Computed values

* orthorhombic Y3GaS6 (Cmc2_1), T/K = 600: r2SCAN upper cut-off frequency enclosing 50% of the integrated spectral thermal conductivity κ(ω) 46 cm⁻¹, upper cut-off frequency enclosing 90% of the integrated spectral thermal conductivity κ(ω) 107 cm⁻¹